Computed values

crystal	symmetry	functional	interlayer distance in the bulk crystal [Å]	closest atomic contact between neighboring layers [Å]
CrVSe4	P2/m	r2SCAN+rVV10	6.34	3.78